Within MACE-MPA-0 (machine-learned potential), MnFeNi10 (C2/m) is found to have a lowest optical phonon at the zone centre (negative if imaginary) of 129.2 cm⁻¹. Na3Ga3GeO8 (R-3m) was studied in r²SCAN, where its field gradient Vzz (Na) equals -1.38 ×10²¹ V/m², its field gradient's asymmetry (Na) equals 0.50, its quadrupole coupling size (Na) equals 3.46 MHz, its highest NQR line (Na) equals 1.80 MHz, its field gradient Vzz (Ga) equals 3.43 ×10²¹ V/m² and its field gradient's asymmetry (Ga) equals 0.22. Within DD-r2SCANH with spin-orbit coupling, tetragonal BaO2 (No. 139) is found to have a calculated band gap of 5.29 eV. In5Sb3S (No. 193) was studied in GGA-PBEsol, where its formation energy equals -0.06 eV per atom. Within r2SCAN+rVV10, P-4m2 InGaAs2(001) [zincblende (100)] on I-42d AgGaS2(101) is found to have a work of separation of 0.78 J/m², a shortest distance across of 2.54 Å and an interface dipole of -0.48 eV. Within GGA-PBEsol, BaSr3Zn2 (No. 99) is found to have a density of states within about 0.2 eV of the Fermi level of 0.820 states/eV per atom, a shear modulus (Hill average) of 13.44 GPa, a Young's modulus (Hill average) of 32.62 GPa, an elastic constant C11 of 41.03 GPa, an elastic constant C12 of 9.11 GPa and an elastic constant C13 of 10.18 GPa. Y2TiNi3Ge4 (No. 115) was studied in r²SCAN, where its electrons per atom (filled shells, Ge 4s) equals 1.4, its band centre from the Fermi level (filled shells, Ge 4s) equals -9.10 eV, its electrons per atom (filled shells, Ge 4p) equals 3.1 and its band centre from the Fermi level (filled shells, Ge 4p) equals -3.32 eV. Within r2SCAN + SOC, CrRhSbO6 (P42nm) is found to have a magnetic anisotropy constant of 0.18 MJ/m³, a magnetic anisotropy energy of 0.11 meV per magnetic atom, a magnetic anisotropy field of 1.8 T, a magnetic hardness parameter of 1.94, a bound on the energy product of 12 kJ/m³ and a spin magnetisation of 0.24 T. Bi on Hf's site in amorphous HfSiO4 (mean over sites) was studied in r²SCAN (remark: the same calculation in HSE06 failed its lab check; a learned potential made the glass), where its transition level above valence band (+1/0) equals 0.64 eV, its transition level above valence band (0/-1) equals 0.51 eV, its transition level above valence band (-1/-2) equals 4.34 eV and its transition level above valence band (+1/-1) equals 0.57 eV. Mn2Fe2Ni2GaAl (No. 115) was studied in r²SCAN, where its magnetisation equals 0.78 T and its spin polarisation at Fermi level equals 34 %. C12H13NO3 (No. 4) was studied in r2SCAN+rVV10, where its electron density of states mass equals 10 m_e, its effective density of conduction states at 300 K equals 8.1e+20 per cm³, its distance to the next conduction band equals 0.32 eV, its hole mass equals 15 m_e, its hole density of states mass equals 13 m_e and its effective density of valence states at 300 K equals 1.2e+21 per cm³. Ni on Ta's site in BiTa7O19 (P-6c2) (site 2c at 1/3 2/3 0) was studied in r2SCAN with HSE06 band edges (remark: further charges may be stable), where its emission width at 300 K (electron capture at charge -2) equals 0.65 eV. Within PET-MAD-S 1.6 (machine-learned potential), B3PAsSb (No. 156) (external pressure of 8 GPa) is found to have a volume of 13.7 Å³ per atom. Within r2SCAN+rVV10, AuSn2Te (No. 166) is found to have a width of hyperbolic range of 0.00 eV and a mean interband ε2 from 800 to 2500 nm of 48. Within r2SCAN with HSE06 band edges, a missing O atom in ZrSi2O6 (No. 15) (8f site at (0.14, 0.5, 0.96), most favorable growth conditions for the defect) (remark: further charges may be stable) is found to have a formation energy with Fermi level at valence band top (charge +2) of -6.36 eV, a formation energy with Fermi level at valence band top (charge 0) of 1.32 eV and a formation energy with Fermi level at valence band top (charge -1) of 7.57 eV. Within r2SCAN+rVV10, NbFe5 (No. 216) (external pressure of 6 GPa) is found to have a volume of 12.4 Å³ per atom. The (30-1) surface plane of Ga2OF4 (No. 14) was studied in r²SCAN, where its surface energy equals 0.74 J/m². Within r²SCAN, La12Cu5In (No. 71) is found to have a states at the Fermi level of 1.04 per eV per atom. Within r2SCAN with HSE06 band edges, Hf on Cu's site in Cu2HfTe2Se (C2/m) (site 4i at 0.05 0 0.16) is found to have a transition level above valence band (+2/+1) of 0.12 eV, a transition level below conduction band (+2/+1) of 0.76 eV, a transition level above valence band (+1/0) of 0.63 eV and a transition level below conduction band (+1/0) of 0.26 eV. Within HSE, cubic antiperovskite Rb3OBr is found to have a calculated band gap of 1.61 eV. Within r²SCAN, Cd2Mg2S3Se (Pmm2) is found to have a density of 3.751 g/cm³, a mean distance to the nearest neighbour of 2.495 Å, a lattice constant a of 4.133 Å, a lattice constant b of 4.143 Å, a lattice constant c of 11.60 Å and a mean distance from the Mg site to its 4 nearest neighbours of 2.485 Å. Cd3S2Se (No. 157) was studied in GGA-PBEsol (remark: without LO-TO splitting), where its highest zone-center phonon frequency equals 283 cm⁻¹. WNi3Mg2 (No. 123) was studied in r²SCAN, where its lowest optical phonon at the zone centre (negative if imaginary) equals 95.49 cm⁻¹. Free carriers (electrons) in ZrSe3 (No. 11) was studied in HSE06 + SOC, where its highest power factor over relaxation time (with a coefficient of at least 100 microvolt per K, 600 K) equals 51 ×10¹⁰ W/(m K² s). HfZrRh2As2 (No. 160) was studied in PET-MAD-S 1.6+D3(BJ) (machine-learned potential), where its lowest optical phonon at the zone centre (negative if imaginary) equals 80.08 cm⁻¹. the 1L-PdSe2/ZrSiSe interface was studied in r2SCAN+rVV10, where its unrelaxed work of separation equals 0.279 J/m², its spacing equals 3.16 Å, its work function of the contact equals 4.91 eV and its change of vacuum level on adding the sheet equals 0.0717 eV. Within r2SCAN+U, BaNp(PO4)2 (No. 15) is found to have a largest spin moment within a sphere of 2.67 μB. Within PBEsol+D3, Te2P2Se (No. 166) is found to have a volume of 23.5 Å³ per atom. Within r2SCAN+rVV10, hexagonal NiSb(10-11) on monoclinic HfO2(111) (remark: this method failed a lab check: work of separation) is found to have a work of separation of 1.07 J/m². Within r2SCAN+rVV10 shifted to the HSE06 gap, CuAlBrCl3 (No. 1) is found to have an onset of direct absorption at 1 per μm of 4.73 eV, a calculated onset above band gap of 0.21 eV, an onset of direct absorption at 10 per μm of 6.00 eV, a direct absorption at 589 nm of 0.00 per μm and an efficiency of an ideal solar cell 0.5 μm thick by direct absorption of 0.0 %. Within r²SCAN, Y2AlS (No. 63) is found to have a formation energy of -1.38 eV per atom. La2FeRhGe4 (No. 38) (+1.5% (010) biaxial strain, out-of-plane dimension fixed) was studied in GGA-PBEsol (remark: doubtful: the average over energy may be far from the value at the Fermi level itself, and can even change the other way), where its density of states within about 0.2 eV of the Fermi level equals 0.501 states/eV per atom.